First-principles data

| crystal | space group | case | theory | result |
|---|---|---|---|---|
| In4NSb3 | P3m1 | - | WC | calculated band gap 0.00 eV |
| IrGe4 | P3121 | -4.5% biaxial strain in the (0001) plane, other dimensions held | DFT-r2SCAN | density of states within about 0.4 eV of the Fermi level 0.223 states/eV per atom; energy relative to the unstrained cell 71.59 meV/atom; mean in-plane stress, positive in tension -16.21 GPa |
| CuFeO5P | Pnma | - | r²SCAN+U | density 4.41 g/cm³; energy above competing phases -14 meV/atom |
| SrBeUN3 | P21/m | - | DFT-r2SCAN | formation energy -1.40 eV/atom |
| CuAl2-type CuIn2 | I4/mcm | under +1.5% shear between [001] and [100] | DFT-r2SCAN | mean distance to the nearest neighbour 2.762 Å; shortest distance from Cu to its first shell of neighbours 2.684 Å; longest distance from Cu to its first shell of neighbours 2.828 Å |
| Y3NbO7 | P-1 | electrons | r²SCAN + spin-orbit coupling | highest power factor over relaxation time (300 K) 9.9 ×10¹⁰ W/(m K² s); highest power factor over relaxation time (600 K) 21 ×10¹⁰ W/(m K² s); highest power factor over relaxation time (900 K) 30 ×10¹⁰ W/(m K² s) |
| PdCaF6 | P-31c | - | DFT-r2SCAN | highest phonon frequency 663 cm-1; highest longitudinal phonon frequency at gamma 663 cm-1; mean phonon frequency 296 cm-1; Debye temperature of the mean phonon frequency 567 K; widest phonon gap 204 cm-1; zero point energy 55.0 meV/atom |
| Rh2BaGe2 | P2_1/c | - | DFT-r2SCAN | electrons per atom (filled shells, Ba 5p) 6.0; band centre from the Fermi level (filled shells, Ba 5p) -13.69 eV; electrons per atom (filled shells, Rh 4d) 8.5; band centre from the Fermi level (filled shells, Rh 4d) -2.76 eV; electrons per atom (filled shells, Ge 4s) 1.5; band centre from the Fermi level (filled shells, Ge 4s) -9.04 eV |